Simulation summary

Calculations on a dilute V solute in MnP-type NiSi in Pnma with r²SCAN (remark: it replaces Ni) yield a solution energy E$_{sol}$ at solute saturation of 1.41 eV, a volume change ΔV of 5.0 Å³ per solute atom and a μ$_{solute}$ of 0.6 Bohr magnetons.
With Boltzmann equation in PET-MAD, on a structure that the potential relaxed and DFT didn't, we obtain for ordered InAs$_{0.2}$P$_{0.8}$ in I$\bar{4}$m2 (temperature: 300) a ratio of coherences' conductivity κ$_{C}$ to total lattice thermal conductivity at 300 K (Boltzmann equation, machine-learned force field) of 0.36 %, a MLIP-BTE ratio of four-phonon to total scattering for heat-conducting modes at T = 300 K of 25.0 %, a MFP below which phonons contribute 50% of κ$_{lat}$ at 300 K (ML potential, BTE) of 637.0 nm, a lattice thermal conductivity κ$_{a}$ at 300 K (Boltzmann transport, ML potential) of 37.44 W m-1 K-1, a MLIP-based phonon thermal conductivity in the b direction at 300 K from Boltzmann transport theory of 37.44 W m-1 K-1 and a MLIP-based BTE lattice thermal conductivity along c at 300 K of 24.58 W m-1 K-1.
With HISS, we obtain for ordered In$_{0.8}$Ga$_{0.2}$P$_{0.2}$As$_{0.8}$ in R3m (+3% (0001) biaxial strain) a volume of 27.4 Å³ per atom.
In experiments on ThAl3 (P63/mmc), the density is 6.14 g/cm³ (hexagonal, powder, experimental density; X-ray density is identical). With r²SCAN, we obtain for ThAl$_{3}$ in P6$_{3}$/mmc a G of 46.3 GPa, an elastic modulus (E) of 118 GPa, a Poisson's ratio ν of 0.28, a ρ of 6.12 g/cc, a bulk modulus B of 89.1 GPa and an elastic anisotropy (universal index) of 1.2.
Calculations on CaMnIn$_{5}$ in P4/mmm with r²SCAN yield a logarithmic volume derivative of the magnetic moment of 0.56 and a bulk modulus B of 45.9 GPa.
In the lab, unstrained AgGaTe2 (chalcopyrite, I-42d) shows a band gap of 1.32 eV (300 K). Calculations on chalcopyrite silver gallium ditelluride (+0.5% (001) biaxial strain) with r²SCAN0 yield a calculated band-gap energy of 2.00 eV.
With PBEsol, we obtain for AgAuSnO$_{2}$ in C2/c a volume of 16.3 Å³ per atom.
With r²SCAN shifted to the HSE06 gap, we obtain for Li$_{2}$MgUS$_{4}$ in P2/m a n (λ = 589 nm, E at 44° to c) of 2.30, a n (λ = 589 nm, E at 25° to a) of 2.43 and a refractive index n$_{b}$ at 589 nm of 2.74.
Measurements on Li2SnS3 (C2/c) find a density of 3.507 g/cm³ (monoclinic, X-ray density). With r²SCAN, we obtain for Li$_{2}$SnS$_{3}$ in C2/c a G of 33.2 GPa, an elastic modulus (E) of 80.2 GPa, a Poisson's ratio ν of 0.21, a ρ of 3.47 g/cc, a bulk modulus B of 45.4 GPa and an elastic anisotropy (universal index) of 0.31.
Calculations on C20H14O4 in P-1 with r²SCAN+rVV10 yield an energy above the hull (EAH) of 202 meV per atom, an atomization energy per atom of 5.40 eV/atom and a ρ of 1.52 g/cc.
With PBEsol, we obtain for Sr$_{2}$RuFeO$_{6}$ in C2/m (+1% uniaxial deformation along [100], cell otherwise fixed) (remark: doubtful: two programs disagree under PBEsol) a DOS near E$_{F}$ (about ±0.2 eV) of 0.476 states/eV per atom, a degree of spin polarisation around E$_{F}$ of 29.27 %, a maximum spin magnetic moment on a single atom of 2.917 Bohr magnetons and an E$_{strain}$ of 0.905 meV per atom.
Calculations on ordered MgSnP$_{0.5}$As$_{1.5}$ in P1 with mBJ yield a calculated band-gap energy of 1.47 eV.
Calculations on an O-site vacancy (V$_{\mathrm{O}}$) in Ba$_{2}$TiSnO$_{6}$ in Fm$\bar{3}$m with r²SCAN with HSE06 band edges (remark: further charges may be stable) yield a transition level ε(2+/0) measured from the VBM of 2.62 eV and a transition level ε(2+/0) measured down from the CBM of 1.86 eV.
Calculations on ordered TiNiCuGa$_{0.5}$Al$_{0.5}$ in P$\bar{4}$m2 with r²SCAN yield a 400–700 nm absorption cross section per volume of a sphere in water in the small-particle limit of 12 μm²/μm³ and a 700–1350 nm absorption cross section per volume of a sphere in water in the small-particle limit of 6.0 μm²/μm³.
Calculations on LaAlWO$_{6}$ in P312 with r²SCAN yield a single-crystal elastic constant C11 of 286 GPa, a single-crystal elastic constant C12 of 131 GPa, a single-crystal elastic constant C13 of 97.8 GPa, a single-crystal elastic constant C33 of 192 GPa, a single-crystal elastic constant C44 of 53.6 GPa and a single-crystal elastic constant C15 of -30.0 GPa.
Calculations on La$_{2}$ZrCu in Cmmm with r²SCAN yield a volume of 27.5 Å³ per atom.
Measurements on AlN (P63mc) find a surface ionisation energy of 9.5 eV (air-exposed epitaxial film, unchanged after sputter and anneal, synchrotron ARUPS). With HSE06, we obtain for a (001)-oriented surface of AlN (aluminium nitride) in P4$_{2}$/mnm (AlN-terminated, with AlN beneath, from the bulk band edges) a surface ionisation energy of 6.61 eV.
In experiments on SiB6 (phase not stated), the formation enthalpy is -122 kJ/mol, or -0.181 eV/atom. Calculations on SiB6 in Pm-3m with MS2 yield an E$_{form}$ of 0.51 eV/atom.
With r²SCAN, we obtain for Na3Tl(PO4)2 in C2/m an electron DOS mass m$_{de}$ of 0.80 mₑ, an effective density of states in the conduction band at 300 K of 1.8e+19 per cm³, an energy difference between the first and second conduction bands of 4.24 eV, a hole effective mass m$_{h}$* of 2.3 mₑ, a density-of-states mass m$_{d}$* for holes of 2.4 mₑ and a valence-band effective DOS at 300 K of 9.5e+19 per cm³.
With r²SCAN+U+rVV10, we obtain for C$_{2}$H$_{8}$N$_{2}$O$_{7}$V$_{2}$Zn$_{2}$ in P2$_{1}$ a Pugh's ratio B/G of 2.18, a longitudinal sound velocity of 5.05 km/s, a transverse wave speed c$_{T}$ of 2.69 km/s, an average acoustic velocity of 3.01 km/s, a T$_{D}$ of 419 K and a minimum phonon thermal conductivity of 1.3 W m-1 K-1.
With r²SCAN, we obtain for ScIr2Al in P4/mmm a volume of 14.9 Å³ per atom.
With r²SCAN+rVV10, we obtain for C$_{28}$H$_{28}$CuN$_{14}$ in P$\bar{1}$ a valence-band effective DOS at 300 K of 5.5e+20 per cm³, an energy offset ΔE to the next same-spin valence band of 0.03 eV and an energy separation between the spin-up and spin-down valence-band maxima of 0.06 eV.
With r²SCAN, we obtain for a (10$\bar{1}$)-oriented surface of Ba$_{2}$As$_{2}$O$_{7}$ (barium pyroarsenate) in P$\bar{1}$ an E$_{surf}$ of 0.56 J m⁻².
Calculations on PuRuGaH$_{2}$ in Cmcm with r²SCAN yield an average QTAIM charge of Pu of 1.48 e, an average QTAIM charge of Ru of -0.38 e, an average QTAIM charge of Ga of -0.12 e and an average QTAIM charge of H of -0.49 e.
Calculations on amorphous Ga$_{0.8}$Al$_{0.2}$O$_{1.5}$/4H-SiC with r²SCAN (remark: a learned potential made the glass) yield an insulator mass density ρ of 4.537 g/cc and an optical dielectric constant of the insulator of 3.220.
With r²SCAN, we obtain for TiNiAs in P6$_{3}$/mmc (remark: doubtful: it relaxed to a cell whose proportions differ from the given one's by over 8%) a bulk elastic modulus of 151 GPa.
Calculations on PbSi$_{4}$C$_{5}$ in I$\bar{4}$m2 with PET-MAD-S 1.6+D3(BJ) (machine-learned potential) yield a minimum optical phonon frequency ω$_{min}$ at the Γ point (imaginary modes negative) of 108.2 cm^-1, a lattice thermal conductivity (κ$_{xx}$ + κ$_{yy}$ + κ$_{zz}$)/3 at 300 K of 125.0 W m-1 K-1, a lattice thermal conductivity κ$_{⊥}$ (normal to c) at 300 K of 165.1 W m-1 K-1 and a Tr(κ$_{L}$)/3 at 300 K with zero isotopic mass variance of 134.7 W m-1 K-1.
With r²SCAN+rVV10, we obtain for K$_{2}$TlHgBr$_{5}$ in Cmc2$_{1}$ an average QTAIM charge of K of 0.85 e, an average QTAIM charge of Tl of 0.65 e, an average QTAIM charge of Hg of 0.77 e and an average QTAIM charge of Br of -0.62 e.
With HSE06, we obtain for LiZr4In in Cmmm an E$_{form}$ of -0.10 eV/atom.
Calculations on CaZrMn$_{4}$Si$_{4}$ in P4/mmm with r²SCAN yield an average QTAIM charge of Ca of 1.35 e, an average QTAIM charge of Zr of 1.62 e, an average QTAIM charge of Mn of 0.15 e and an average QTAIM charge of Si of -0.89 e.
Calculations on Sr$_{2}$AgAu$_{6}$Ga in C2/m with r²SCAN yield a 400–700 nm absorption cross section per volume of a sphere in water in the small-particle limit of 28 μm²/μm³ and a 700–1350 nm absorption cross section per volume of a sphere in water in the small-particle limit of 5.5 μm²/μm³.
With r²SCAN, we obtain for GaTaO$_{4}$ (gallium orthotantalate) in Pnc2 a band gap pressure coefficient of 22.7 meV/GPa, a calculated slope of E$_{g}$ versus the natural logarithm of volume of -4.85 eV, a calculated logarithmic volume derivative of the minimum direct bandgap of -4.21 eV and a bulk modulus B of 214 GPa.